Y₄RuNi (space group I422, No. 97) / r2SCAN+rVV10 / unit cell volume (Z = 2) 286.1 Å³ / volume per atom 23.84 Å³
antimony pentachloride (SbCl₅) (space group C2/m, No. 12) / r2SCAN+D4 / volume of the conventional unit cell (24 atoms) 672.7 Å³
Ba₃ZnN₂O (space group P4/mmm, No. 123) / revM06 / unit cell volume 156.8 Å³ / number of formula units Z 1
Ge₃Si₄C₃ (space group R3m, No. 160) / PBEsol / unit cell volume (hexagonal axes, Z = 3) 442.4 Å³
Sc₃ZnGa₂ (space group P4/mmm, No. 123) / PBEsol / unit cell volume (Z = 1) 108.3 Å³ / volume per atom 18.05 Å³
CaMg2Rh3O8 (space group R3m) / r2SCAN / unit cell volume (hexagonal axes, Z = 3) 489.3 Å³
La₂PoTe (space group P4/mmm, No. 123) / BEEF-vdW / volume of the unit cell 144.2 Å³ / number of atoms in the cell 4 / volume per atom 36.06 Å³
Ni₃PdIn₈ (space group Pm3̄m, No. 221) / HSE06 / unit cell volume (12 atoms) 241.8 Å³ / volume per atom 20.15 Å³
wurtzite zinc telluride / rSCAN / unit cell volume 114.3 Å³ / number of formula units Z 2 / volume per atom 28.59 Å³
Sc4CoRh5Sn4 (space group Pm) / r2SCAN / conventional cell volume 250.1 Å³ / number of atoms in the cell 14 / volume per atom 17.87 Å³
Hf₂CoCu (space group Fm3̄m, No. 225) / PBEsol / unit cell volume 250.7 Å³ / number of atoms in the cell 16
CuGaAl (space group P4/nmm, No. 129) / mBEEF / volume of the conventional unit cell (6 atoms) 93.92 Å³ / volume per atom 15.65 Å³
LiAu₂Sn (space group P6₃/mmc, No. 194) / r2SCAN / conventional cell volume 151.8 Å³ / number of atoms in the cell 8
SmBiO2S (space group P3m1) / r2SCAN / unit-cell volume (Z = 1) 90.85 Å³
ZnAl2TiO6 (space group R3) / r2SCAN+D3(BJ) / cell volume (hexagonal axes, Z = 3) 276.3 Å³
anti-CdI2-type dititanium oxide (space group P3̄m1, No. 164) / r2SCAN / unit-cell volume 36.50 Å³ / number of formula units Z 1
lead selenite (PbSeO₃) (space group P2₁/m, No. 11) / PBEsol / cell volume V 156.2 Å³ / number of formula units Z 2
W3Ni3SiP2 (space group P-62m) / r2SCAN / volume of the unit cell (Z = 1) 110.4 Å³ / volume per atom 12.27 Å³
LiBeSb (space group F-43m) / r2SCAN / conventional cell volume (12 atoms) 219.7 Å³ / volume per atom 18.31 Å³
platinum disulfide (PtS₂) (space group P3̄m1, No. 164) / LDA / volume of the conventional unit cell 49.55 Å³ / number of atoms in the cell 3
body-centered cubic strontium / r2SCAN / unit cell volume 111.3 Å³ / number of atoms in the cell 2 / volume per atom 55.65 Å³
BaCa3La2Nb2O12 (space group Pm) / PBEsol / unit cell volume (20 atoms) 289.6 Å³
Sc₄Zr₃As₃ (space group P6₃mc, No. 186) / PBE / unit cell volume (20 atoms) 413.6 Å³
Ni3AgCo2Sn2 (space group Pm) / PBEsol / unit-cell volume (8 atoms) 106.4 Å³ / volume per atom 13.29 Å³
Lu2HfO5 (space group C2/c) / PBEsol / conventional cell volume 429.5 Å³ / number of atoms in the cell 32
RbK2Ag3C6 (space group C2/m) / MACE-MPA-0 (machine-learned potential) / cell volume V 616.4 Å³ / number of formula units Z 2 / volume per atom 25.68 Å³
SnPbS2 (space group P4/mmm) / PW91 / unit cell volume 103.7 Å³ / number of formula units Z 1
IrPt₂Sn₄ (space group R3̄m, No. 166) / PBEsol / conventional cell volume (hexagonal axes, Z = 3) 436.0 Å³
Ni (space group Im-3m) / WC / volume of the conventional unit cell 21.18 Å³ / number of atoms in the cell 2
cubic CsPbBr3 (space group Pm-3m) / PBEsol / cell volume (Z = 1) 202.1 Å³
Nb₁₀FeCo (space group I4/mmm, No. 139) / HSEsol / cell volume V (24 atoms) 397.7 Å³ / volume per atom 16.57 Å³
K₂YIO₆ (space group Fm3̄m, No. 225) / PBE / cell volume V 574.8 Å³ / number of formula units Z 4